With hybrid DFT (HSE06), we obtain for tetragonal MnMgP in P4/nmm (remark: doubtful) a conventional cell volume (Z = 2) of 99.14 Å³.
With PET-OMat-S (machine-learned potential), we obtain for orthorhombic Au5Pd in Cmmm a cell volume (12 atoms) of 209.3 Å³.
Calculations on orthorhombic Au2ZrAsP in Pmm2 with r2SCAN+rVV10 yield a unit cell volume of 1615 Å³ and a number of atoms in the cell of 80.
With DFT-PBEsol, we obtain for monoclinic PtVTe4 in P2/m a cell volume (Z = 1) of 149.4 Å³.
Calculations on cubic BaSnO3 in Pm-3m with DFT (LDA) yield a unit cell volume (Z = 1) of 67.91 Å³ and a volume per atom of 13.58 Å³.
With AM05, we obtain for cubic FeNiSb in F-43m (remark: not the ground state) a volume of the unit cell of 190.6 Å³ and a number of formula units Z of 4.
With PET-OMat-S (machine-learned potential), we obtain for ScAl5N6 in P3m1 a unit-cell volume (12 atoms) of 135.2 Å³.
Calculations on orthorhombic PbLi2O2 in Imm2 with DFT (r2SCAN) yield a unit-cell volume of 120.9 Å³, a number of atoms in the cell of 10 and a volume per atom of 12.09 Å³.
Calculations on monoclinic WNa4Se4S in P21 with DFT (r2SCAN) yield a unit-cell volume (Z = 2) of 575.8 Å³ and a volume per atom of 28.79 Å³.
With DFT-PBEsol, we obtain for hexagonal Hg2Pb in P6/mmm a unit cell volume (Z = 1) of 75.98 Å³ and a volume per atom of 25.33 Å³.
With DFT-PBEsol, we obtain for hexagonal TiSiC2 in P63mc a unit-cell volume (8 atoms) of 92.38 Å³.
Calculations on orthorhombic CuGe2As3 in Imm2 with r2SCAN+SOC yield a volume of the unit cell (12 atoms) of 264.1 Å³ and a volume per atom of 22.01 Å³.
With DFT (r2SCAN), we obtain for orthorhombic GaLiS2 a cell volume of 321.0 Å³ and a number of atoms in the cell of 16.
With HISS, we obtain for orthorhombic Co4Zr3Ge2Si2 in Immm a unit-cell volume of 307.9 Å³ and a number of atoms in the cell of 22.
Calculations on orthorhombic ScAg2F5 in Immm with DFT-PBEsol yield a volume of the conventional unit cell of 227.5 Å³ and a number of formula units Z of 2.
With GFN1-xTB (tight binding), we obtain for orthorhombic SnSi7 in Amm2 a unit cell volume of 367.5 Å³ and a number of formula units Z of 2.
With PET-OMat-S (machine-learned potential), we obtain for trigonal PbCs2Cl6 in P-3m1 a cell volume V (Z = 1) of 320.2 Å³ and a volume per atom of 35.58 Å³.
Calculations on Hf6AlGaN in F-43m with DFT (r2SCAN) yield a unit cell volume (36 atoms) of 659.3 Å³.
Calculations on Hf2TiCrN4 in Imma with DFT (r2SCAN) yield a cell volume (32 atoms) of 333.7 Å³ and a volume per atom of 10.43 Å³.
With r2SCAN+rVV10, we obtain for K2BaNpS4 in P2/m a volume of the conventional unit cell of 232.5 Å³ and a number of atoms in the cell of 8.
Calculations on ilmenite-type SnMgO3 with DFT (r2SCAN) yield a volume of the conventional unit cell (hexagonal axes) of 337.3 Å³, a number of formula units Z of 6 and a volume per atom of 11.24 Å³.
Calculations on hexagonal Pd3KGeSi in P-6m2 with DFT (r2SCAN) yield a unit-cell volume of 112.5 Å³, a number of formula units Z of 1 and a volume per atom of 18.75 Å³.
With DFT (r2SCAN), we obtain for tetragonal HgAg2O2 in P43212 a unit cell volume (20 atoms) of 324.0 Å³.
With DFT (r2SCAN), we obtain for hexagonal InNb4SiC2 in P-6m2 a unit cell volume of 119.0 Å³ and a number of atoms in the cell of 8.
Calculations on triclinic Ni8LuGd7O16 in P-1 with hybrid DFT (HSE06) yield a volume of the conventional unit cell of 509.4 Å³ and a number of formula units Z of 1.
With PET-OMat-S (machine-learned potential), we obtain for hexagonal NbHfC2 in P-6m2 a volume of the conventional unit cell of 49.80 Å³ and a number of atoms in the cell of 4.
Calculations on NiAs-type CrAs with DFT (LDA) yield a unit cell volume of 59.57 Å³ and a number of atoms in the cell of 4.
With PET-MAD-S 1.6 (machine-learned potential), we obtain for Tl3BiSe4 in I4/mmm a unit cell volume (16 atoms) of 456.2 Å³.
With PET-OMat-S (machine-learned potential), we obtain for orthorhombic PdCaSi3 in Cmmm a cell volume V of 372.1 Å³ and a number of formula units Z of 4.
With DFT (r2SCAN), we obtain for MgHfIrZn in F-43m a unit-cell volume of 264.0 Å³ and a number of formula units Z of 4.
Calculations on monoclinic NbLaO4 in P2/c with DFT (r2SCAN) yield a volume of the unit cell (12 atoms) of 165.1 Å³.
With r2SCAN+D3(BJ)-ATM, we obtain for ZrSn2Ga in I4/mmm a conventional cell volume (8 atoms) of 170.3 Å³.